{"formula": "normal spinel Mg2TiO4", "case": "temperature: 600 K", "xc": "r2SCAN", "lattice thermal conductivity κL [W/(m·K)]": 13, "monoisotopic lattice thermal conductivity [W/(m·K)]": 13, "κph with boundary scattering for 100 nm grains [W/(m·K)]": 8.9, "lattice contribution to the thermal diffusivity [mm²/s]": 3.6, "isochoric heat capacity per unit volume [MJ/(m³ K)]": 3.60, "mode-heat-capacity-weighted average anharmonic linewidth as a percentage of frequency": 2.3}
{"formula": "PtTe2F", "sg": "C2/m", "case": "at 600 K", "xc": "r²SCAN+rVV10", "lattice thermal conductivity along the b axis [W/(m·K)]": 4.6}
{"formula": "PrCrTeO6", "sg": "P-31c, trigonal", "case": "temperature: 300 K", "xc": "r²SCAN+U", "κph ∥ a [W/(m·K)]": 8.2, "lattice thermal conductivity along the b axis [W/(m·K)]": 8.2, "lattice thermal conductivity along the c axis [W/(m·K)]": 6.7}
{"formula": "CaBi2PdO6", "sg": "R3", "case": "at 300 K", "xc": "r2SCAN", "κph ∥ a [W/(m·K)]": 1.9, "lattice thermal conductivity along the b axis [W/(m·K)]": 1.9, "lattice thermal conductivity along the c axis [W/(m·K)]": 1.9}
{"formula": "CaMn8S16", "sg": "P-3m1, trigonal", "case": "temperature: 300 K", "xc": "r²SCAN+rVV10", "remark": "metallic, and in good metals electrons carry most of the heat; the lattice part leaves out scattering by electrons, so may be too high", "lattice thermal conductivity κL [W/(m·K)]": 6.8, "monoisotopic lattice thermal conductivity [W/(m·K)]": 7.0, "κph with boundary scattering for 100 nm grains [W/(m·K)]": 4.9, "lattice contribution to the thermal diffusivity [mm²/s]": 3.5, "isochoric heat capacity per unit volume [MJ/(m³ K)]": 1.93, "mode-heat-capacity-weighted average anharmonic linewidth as a percentage of frequency": 1.0}
{"formula": "La2SiO5", "sg": "C2/c, monoclinic", "case": "temperature: 600 K", "xc": "r2SCAN", "κph ∥ a [W/(m·K)]": 1.3, "lattice thermal conductivity along the b axis [W/(m·K)]": 0.98, "lattice thermal conductivity along the c axis [W/(m·K)]": 1.1}
{"formula": "Nd4Si2O7Se3", "sg": "I41/amd, tetragonal", "case": "temperature: 300 K", "xc": "r2SCAN", "lattice thermal conductivity κL [W/(m·K)]": 1.3, "monoisotopic lattice thermal conductivity [W/(m·K)]": 1.4, "κph with boundary scattering for 100 nm grains [W/(m·K)]": 1.1, "lattice contribution to the thermal diffusivity [mm²/s]": 0.69, "isochoric heat capacity per unit volume [MJ/(m³ K)]": 1.95, "mode-heat-capacity-weighted average anharmonic linewidth as a percentage of frequency": 2.4}
{"formula": "BeP2", "sg": "C2/c, monoclinic", "case": "temperature: 300 K", "xc": "r2SCAN", "κph ∥ a [W/(m·K)]": 91, "lattice thermal conductivity along the b axis [W/(m·K)]": 90, "lattice thermal conductivity along the c axis [W/(m·K)]": 79}